Simulation summary

ZrTe2/GaSe monolayer; r²SCAN+rVV10; W_ad (unrelaxed) 0.222 J/m²; monolayer–substrate separation 3.638 angstrom; WF of the contact 5.011 eV; E_vac(with sheet) − E_vac(without sheet) -0.096 eV
monolayer BiOBr on Ru(0001); r²SCAN+rVV10; W_ad (unrelaxed) 0.610 J/m²; monolayer–substrate separation 2.58 angstrom; WF of the contact 5.13 eV; E_vac(with sheet) − E_vac(without sheet) -0.795 eV
Cr(100)/PtSe2 monolayer; r²SCAN+rVV10 (remark: the sheet didn't stay whole); W_ad (unrelaxed) 5.99 J/m²; monolayer–substrate separation 1.67 angstrom; WF of the contact 4.17 eV; E_vac(with sheet) − E_vac(without sheet) 1.35 eV
Pb(111)/PtS2 monolayer; r²SCAN+rVV10; W_ad (unrelaxed) 0.560 J/m²; monolayer–substrate separation 2.82 angstrom; WF of the contact 3.93 eV; E_vac(with sheet) − E_vac(without sheet) 1.12 eV
Fe(110)/WSi2N4 monolayer; r²SCAN+rVV10; W_ad (unrelaxed) 0.443 J/m²; monolayer–substrate separation 3.178 angstrom; WF of the contact 4.802 eV; E_vac(with sheet) − E_vac(without sheet) -1.010 eV
TiC(100)/arsenene monolayer; r²SCAN+rVV10; W_ad (unrelaxed) 0.634 J/m²; monolayer–substrate separation 2.76 angstrom; WF of the contact 4.60 eV; E_vac(with sheet) − E_vac(without sheet) -0.292 eV
ZrTe2/BiOI monolayer; r²SCAN+rVV10; W_ad (unrelaxed) 0.217 J/m²; monolayer–substrate separation 3.68 angstrom; WF of the contact 5.04 eV; E_vac(with sheet) − E_vac(without sheet) -0.0930 eV
Mg(0001)/HfSe2 monolayer; r²SCAN+rVV10; W_ad (unrelaxed) 0.529 J/m²; monolayer–substrate separation 2.695 angstrom; WF of the contact 3.934 eV; E_vac(with sheet) − E_vac(without sheet) 0.926 eV
monolayer Bi2Se3 on HfN(100); r²SCAN+rVV10 (remark: the sheet didn't stay whole); W_ad (unrelaxed) 2.39 J/m²; monolayer–substrate separation 2.72 angstrom; WF of the contact 2.27 eV; E_vac(with sheet) − E_vac(without sheet) 2.32 eV
Pd(111)/PbI2 monolayer; r²SCAN+rVV10 (remark: the sheet didn't stay whole); W_ad (unrelaxed) 1.18 J/m²; monolayer–substrate separation 2.44 angstrom; WF of the contact 5.32 eV; E_vac(with sheet) − E_vac(without sheet) -0.524 eV